{"compound": "trigonal BaBi2O (barium bismuth oxide)", "space_group": "P-3m1", "method": "r²SCAN", "volume of the conventional unit cell (Z = 2) [Å³]": 257.8}
{"compound": "HgIn2Te2", "space_group": "P21/m", "method": "r2SCAN+rVV10", "unit-cell volume [Å³]": 301.5, "number of formula units Z": 2}
{"compound": "cubic Ta3Co3Sb4 (tantalum cobalt antimonide)", "space_group": "I-43d", "method": "r²SCAN", "volume of the conventional unit cell (40 atoms) [Å³]": 687.2}
{"compound": "R-Nb2O5", "method": "MACE-MPA-0 (machine-learned potential)", "volume of the conventional unit cell (Z = 2) [Å³]": 206.1}
{"compound": "monoclinic BaSr3Mg2Sb4 (barium strontium magnesium antimonide)", "space_group": "Cm", "method": "r²SCAN", "cell volume [Å³]": 712.3, "number of formula units Z": 2}
{"compound": "monoclinic Ge2NiPd3Si2", "space_group": "Pm", "method": "PBE", "cell volume V (Z = 1) [Å³]": 122.6}
{"compound": "hexagonal FeF3 (iron fluoride)", "space_group": "P63/mmc", "method": "r2SCAN+U", "unit cell volume (Z = 4) [Å³]": 259.5, "volume per atom [Å³]": 16.22}
{"compound": "NbOsTe4", "space_group": "Pmn21", "method": "r2SCAN+rVV10", "unit cell volume [Å³]": 625.7, "number of atoms in the cell": 24}
{"compound": "rhombohedral Se2Te", "space_group": "R-3m", "method": "optB86b-vdW", "volume of the unit cell (hexagonal axes, Z = 3) [Å³]": 251.1}
{"compound": "In2AlGa5P6Sb2", "space_group": "Pm", "method": "PET-MAD-S 1.6 (machine-learned potential)", "unit cell volume [Å³]": 379.7, "number of formula units Z": 1}
{"compound": "Si2ON2", "space_group": "Cmc21", "method": "PBE", "volume of the conventional unit cell (Z = 4) [Å³]": 243.4}
{"compound": "orthorhombic KLaTi2O6 (potassium lanthanum titanium oxide)", "space_group": "Imm2", "method": "LC-ωPBE", "cell volume V [Å³]": 235.2, "number of atoms in the cell": 20}